Crystal; Space group; Theory; Result
RbNa2TiF6; Pnnm, #58; r2SCAN+U; local magnetic moment on Ti 0.73 μ_B
Y6Ge2C; P2_1/c, #14; r2SCAN meta-GGA; local magnetic moment on C -0.05 μ_B
C2H8CuMoN2O4; P21/c; r2SCAN+rVV10; local magnetic moment on Cu 0.65 μ_B
LaCo9Ga4; I4/mcm, #140; r2SCAN meta-GGA; "local magnetic moment on La -0.14 μ_B; local magnetic moment on Ga -0.06 μ_B"
CaFeF4; C2/c, #15; r2SCAN+U; local magnetic moment on Fe 3.45 μ_B
Co5Ni2; C2/m, #12; r2SCAN meta-GGA; local magnetic moment on Ni 0.72 μ_B
AgNiF6; R-3, #148; r2SCAN+U; local magnetic moment on Ag 0.74 μ_B
Cs2RbPuF6; Fm-3m, #225; r2SCAN+U; local magnetic moment on Pu 4.35 μ_B
MnCr2TiSe6; R3, #146; r2SCAN meta-GGA; "local magnetic moment on Mn 4.17 μ_B; local magnetic moment on Ti 0.41 μ_B"
Sc6In2N; Fm-3m, #225; r2SCAN meta-GGA; "local magnetic moment on Sc 0.16 μ_B; local magnetic moment on N -0.04 μ_B"
Ti2CrNiIr2Al2; P-4m2, #115; r2SCAN meta-GGA; "local magnetic moment on Ti -0.28 μ_B; local magnetic moment on Cr 2.18 μ_B; local magnetic moment on Ni -0.61 μ_B"
CsNpS2; P63/mmc; r2SCAN+rVV10; "local magnetic moment on Np 3.68 μ_B; local magnetic moment on S -0.04 μ_B"
Ti2FeRh5B2; P4/mbm, #127; r2SCAN meta-GGA; "local magnetic moment on Ti -0.29 μ_B; local magnetic moment on Fe 3.35 μ_B"
Pa2CHTe2; Ibam; r2SCAN meta-GGA; "local magnetic moment on Pa 0.36 μ_B; local magnetic moment on C -0.05 μ_B; local magnetic moment on Te -0.03 μ_B"
ScFeP; P-62m, #189; r2SCAN meta-GGA; local magnetic moment on Sc -0.09 μ_B
BaSrLa2; P4mm, #99; r2SCAN meta-GGA; "local magnetic moment on Ba 0.22 μ_B; local magnetic moment on Sr 0.07 μ_B"